1. VAgRb$_{2}$S$_{4}$ (Fddd, orthorhombic): r2SCAN+SOC undoped conductivity σ divided by scattering time τ at 900 K 0.00086 ×10¹⁸ per Ω m s
2. Sc$_{2}$CaSe$_{4}$ (P2/m, monoclinic): HSE06+SOC intrinsic electrical conductivity in the most conductive direction divided by the relaxation time at 900 K 0.0011 ×10¹⁸ per Ω m s, undoped electrical conductivity over relaxation time along the second principal axis at 900 K 0.00098 ×10¹⁸ per Ω m s, undoped conductivity-to-relaxation-time ratio in the third most conductive principal direction at 900 K 0.00044 ×10¹⁸ per Ω m s
3. copper(I) phosphate (P$\bar{4}$3m, cubic): HSE06+SOC undoped conductivity σ divided by scattering time τ at 600 K 0.00013 ×10¹⁸ per Ω m s, undoped conductivity σ divided by scattering time τ at 900 K 0.0097 ×10¹⁸ per Ω m s
4. Ga$_{5}$AgTe$_{8}$ (C2, monoclinic): r2SCAN+SOC (remark: The undoped crystal's own electrons and holes change the coefficient by 10 μV/K or more up to 10¹⁸ per cm³ at 300 K, up to 10¹⁹ at 600 K and up to 10²⁰ at 900 K, and the second set's often at heavier doping and lower temperature too. Those values, of which some even have their sign reversed, hang on the gap, and on giving electrons and holes the same relaxation time. r2SCAN usually makes a gap too narrow. HSE06 gives these bands a gap of 0.56 eV) undoped conductivity σ divided by scattering time τ at 300 K 0.016 ×10¹⁸ per Ω m s, undoped conductivity σ divided by scattering time τ at 600 K 0.35 ×10¹⁸ per Ω m s, undoped conductivity σ divided by scattering time τ at 900 K 1.3 ×10¹⁸ per Ω m s
5. Al$_{3}$AgAs$_{2}$Te$_{2}$ (P$\bar{4}$m2, tetragonal): r2SCAN+SOC (remark: The undoped crystal's own electrons and holes change the coefficient by 10 μV/K or more up to 10¹⁸ per cm³ at 900 K, and the second set's often at heavier doping and lower temperature too. Those values hang on the gap, and on giving electrons and holes the same relaxation time. r2SCAN usually makes a gap too narrow. HSE06 gives these bands a gap of 1.46 eV) intrinsic a-axis conductivity per unit relaxation time (σ$_{a}$/τ) at T = 600 K 0.00027 ×10¹⁸ per Ω m s, intrinsic a-axis conductivity per unit relaxation time (σ$_{a}$/τ) at T = 900 K 0.018 ×10¹⁸ per Ω m s, intrinsic electrical conductivity in the c direction divided by the relaxation time at 600 K 9.1e-06 ×10¹⁸ per Ω m s, intrinsic electrical conductivity in the c direction divided by the relaxation time at 900 K 0.00094 ×10¹⁸ per Ω m s
6. Bi$_{8}$Te$_{9}$ (R$\bar{3}$m, rhombohedral): r2SCAN+SOC (remark: The undoped crystal's own electrons and holes change the coefficient by 10 μV/K or more up to 10²⁰ per cm³ at 300 K, up to 10²⁰ at 600 K and up to 10²⁰ at 900 K, and the second set's often at heavier doping and lower temperature too. Those values, of which some even have their sign reversed, hang on the overlap, and on giving electrons and holes the same relaxation time. r2SCAN can close a real gap. HSE06 gives these bands no gap) intrinsic a-axis conductivity per unit relaxation time (σ$_{a}$/τ) at T = 300 K 13 ×10¹⁸ per Ω m s, intrinsic a-axis conductivity per unit relaxation time (σ$_{a}$/τ) at T = 600 K 16 ×10¹⁸ per Ω m s, intrinsic a-axis conductivity per unit relaxation time (σ$_{a}$/τ) at T = 900 K 18 ×10¹⁸ per Ω m s
7. ordered Mg$_{0.25}$Hg$_{0.75}$Te (I$\bar{4}$2m, tetragonal): r2SCAN+SOC (remark: The undoped crystal's own electrons and holes change the coefficient by 10 μV/K or more up to 10¹⁸ per cm³ at 300 K, up to 10¹⁹ at 600 K and up to 10¹⁹ at 900 K, and the second set's often at heavier doping and lower temperature too. Those values, of which some even have their sign reversed, hang on the gap, and on giving electrons and holes the same relaxation time. r2SCAN usually makes a gap too narrow. HSE06 gives these bands a gap of 0.54 eV) intrinsic a-axis conductivity per unit relaxation time (σ$_{a}$/τ) at T = 300 K 0.026 ×10¹⁸ per Ω m s, intrinsic a-axis conductivity per unit relaxation time (σ$_{a}$/τ) at T = 600 K 0.36 ×10¹⁸ per Ω m s, intrinsic a-axis conductivity per unit relaxation time (σ$_{a}$/τ) at T = 900 K 1.0 ×10¹⁸ per Ω m s, intrinsic electrical conductivity in the c direction divided by the relaxation time at 300 K 0.025 ×10¹⁸ per Ω m s, intrinsic electrical conductivity in the c direction divided by the relaxation time at 600 K 0.34 ×10¹⁸ per Ω m s, intrinsic electrical conductivity in the c direction divided by the relaxation time at 900 K 0.99 ×10¹⁸ per Ω m s
8. NiScP (Pnma, orthorhombic): r2SCAN+SOC (remark: The undoped crystal's own electrons and holes change the coefficient by 10 μV/K or more up to 10²⁰ per cm³ at 300 K, up to 10²⁰ at 600 K and up to 10²¹ at 900 K, and the second set's often at heavier doping and lower temperature too. Those values, of which some even have their sign reversed, hang on the overlap, and on giving electrons and holes the same relaxation time. r2SCAN can close a real gap. HSE06 gives these bands no gap) intrinsic a-axis conductivity per unit relaxation time (σ$_{a}$/τ) at T = 300 K 6.1 ×10¹⁸ per Ω m s, intrinsic a-axis conductivity per unit relaxation time (σ$_{a}$/τ) at T = 600 K 8.3 ×10¹⁸ per Ω m s, intrinsic a-axis conductivity per unit relaxation time (σ$_{a}$/τ) at T = 900 K 11 ×10¹⁸ per Ω m s, intrinsic electrical conductivity in the b direction divided by the relaxation time at 300 K 19 ×10¹⁸ per Ω m s, intrinsic electrical conductivity in the b direction divided by the relaxation time at 600 K 28 ×10¹⁸ per Ω m s, intrinsic electrical conductivity in the b direction divided by the relaxation time at 900 K 38 ×10¹⁸ per Ω m s